Crystal; Space group; Case; Functional; Result
In2Al3PAs4; P1; -; r2SCAN meta-GGA; "lattice parameter a 4.094 Å; cell length b 5.803 Å; length of lattice vector c 10.85 Å"
La3Y2Ga3O12 (lanthanum yttrium gallium oxide); Ia-3d, cubic; for T = 600 K; r2SCAN meta-GGA; "cubic anharmonic force as a percentage of the harmonic force at classical thermal displacements 22; 100 × τ_4ph⁻¹/τ_total⁻¹ for heat-carrying modes 6; percent of lattice heat conduction due to interband phonon tunneling 34"